DFT results

With DFT-PBE, we obtain for Na4VO4Cl (space group #2) a theoretical density of 2.54 g/cm³, a signed distance to the hull of all other phases (positive above) of 33 meV atom⁻¹ and a cohesion energy of 4.44 eV atom⁻¹.
With an optimally tuned hybrid (PBE-based, with a spin-orbit correction), we obtain for Sc2Hf5O13 (space group P1) a calculated difference between the minimum direct gap and the fundamental gap with the optimally tuned hybrid functional of 0.12 eV.